Simulation summary

Formula	Symmetry	Case	Theory	Result
lithium cerium oxide Li8CeO6	#148	-	DFT (r2SCAN)	298 K rms displacement ⟨u_c²⟩^(1/2) of lithium atoms 0.123 Å; Li RMS displacement ⊥ c at 298 K 0.112 Å; 298 K rms displacement ⟨u_c²⟩^(1/2) of cerium atoms 0.062 Å; Ce RMS displacement ⊥ c at 298 K 0.068 Å; 298 K rms displacement ⟨u_c²⟩^(1/2) of oxygen atoms 0.089 Å; O RMS displacement ⊥ c at 298 K 0.088 Å
Gd6Cs2N2Te7	#12	-	r²SCAN+rVV10	elastic tensor component C46 0.7 GPa
lithium barium uranium selenide Li2Ba2USe5	#12	-	r²SCAN+rVV10	calculated E_g^dir 0.90 eV; calculated E_g^SOC 0.49 eV
silver cadmium indium sulfide AgCd2InS4	#121	(001) biaxial strain, ε = -4.5%	PET-OMat-S (machine-learned potential)	energy relative to the unstrained structure 16.25 meV/atom; avg. in-plane stress (+ = tension) -2.294 GPa